Simulation summary

r2SCAN run on Ca4In16Ni3 in P4/mmm, No. 123 finished: unit cell volume = 530.1 Å³, number of atoms in the cell = 23, volume per atom = 23.05 Å³
PBEsol run on BC8 silicon finished: unit cell volume = 287.4 Å³, number of atoms in the cell = 16
OFR2 run on CrB-type yttrium monosilicide finished: unit cell volume = 170.5 Å³, number of atoms in the cell = 8
r2SCAN+rVV10 run on Br3CsTi in P6_3/mmc, No. 194 finished: unit cell volume (Z = 2) = 312.8 Å³, volume per atom = 31.28 Å³
r2SCAN+rVV10 run on I3SrTl in Pnma, No. 62 finished: unit cell volume = 803.0 Å³, number of atoms in the cell = 20, volume per atom = 40.15 Å³
r2SCAN+rVV10 run on Au2BaO4 in I4_1/a, No. 88 finished: unit cell volume (28 atoms) = 423.1 Å³
r2SCAN+rVV10 run on BrCs2I5Sn in I4mm, No. 107 finished: unit cell volume = 760.9 Å³, number of formula units Z = 2
HSE06 run on Li2MgSnTe4 in I-4, No. 82 finished: unit cell volume (Z = 2) = 525.6 Å³
r2SCAN run on GaInSe3 in P6_3/mmc, No. 194 finished: unit cell volume = 249.1 Å³, number of formula units Z = 2, volume per atom = 24.91 Å³
MACE-MPA-0 (machine-learned potential) run on Al2Cr in P6/mmm, No. 191 finished: unit cell volume (Z = 1) = 41.37 Å³
r2SCAN+D4 run on HfRh2S6 in P-31m, No. 162 finished: unit cell volume (9 atoms) = 168.0 Å³
PBEsol run on Ni2TaZn in P4/mmm, No. 123 finished: unit cell volume (Z = 1) = 50.70 Å³, volume per atom = 12.68 Å³
r2SCAN+D3(BJ)-ATM+SOC run on ReSiZr in P-62m, No. 189 finished: unit cell volume = 143.1 Å³, number of atoms in the cell = 9
PBEsol run on BaCoNiO6Sr in F-43m, No. 216 finished: unit cell volume (Z = 4) = 448.0 Å³
r2SCAN+rVV10 run on bismuthyl nitrate in Cm, No. 8 finished: unit cell volume = 153.1 Å³, number of formula units Z = 2
MACE-MPA-0 (machine-learned potential) run on ordered TiSi0.5Ge0.5 in Pmmm, No. 47 finished: unit cell volume (4 atoms) = 61.83 Å³
LDA run on PbSnS2 in R3m finished: unit cell volume (hexagonal axes, 12 atoms) = 363.2 Å³
r2SCAN run on CuScSn in P6_3mc, No. 186 finished: unit cell volume = 114.5 Å³, number of atoms in the cell = 6, volume per atom = 19.08 Å³
r2SCAN run on Bi2FeO6 in C2/c, No. 15 finished: unit cell volume (36 atoms) = 490.3 Å³, volume per atom = 13.62 Å³
SevenNet-0+D3(BJ) (machine-learned potential) run on LaInO3 in R-3c finished: unit cell volume (hexagonal axes, Z = 6) = 425.7 Å³
r2SCAN+rVV10 run on Nb2PTe2 in R-3m, No. 166 finished: unit cell volume (hexagonal axes, Z = 3) = 347.6 Å³, volume per atom = 23.17 Å³
LDA run on Al5As3P2 in I-4m2, No. 119 finished: unit cell volume = 427.2 Å³, number of formula units Z = 2
SevenNet-0 (machine-learned potential) run on Al8Ti3W in Amm2, No. 38 finished: unit cell volume = 378.2 Å³, number of atoms in the cell = 24
r2SCAN+U run on NaCaVF5 in Pmc21 finished: unit cell volume = 191.0 Å³, number of formula units Z = 2
rVV10 run on C10H4Bi2S2 in P2_1/c, No. 14 finished: unit cell volume (36 atoms) = 518.0 Å³
r2SCAN run on Cs3Na(O2)4 in I-42m finished: unit cell volume (24 atoms) = 513.6 Å³, volume per atom = 21.40 Å³
r2SCAN run on GeSi in P-3m1 finished: unit cell volume = 85.48 Å³, number of formula units Z = 2
PBEsol run on NiV8 in I4/mmm, No. 139 finished: unit cell volume = 227.0 Å³, number of formula units Z = 2
r2SCAN run on NbSi in F-43m, No. 216 finished: unit cell volume = 190.3 Å³, number of formula units Z = 4
LDA+U run on BaO9Sr2Ti3 in P4/mmm, No. 123 finished: unit cell volume (Z = 1) = 179.4 Å³, volume per atom = 11.96 Å³
r2SCAN run on Cu2PbTe4Zn in I-42m, No. 121 finished: unit cell volume (Z = 2) = 471.9 Å³
rVV10 run on TaSnSSe3 in P3m1 finished: unit cell volume = 142.4 Å³, number of formula units Z = 1, volume per atom = 23.73 Å³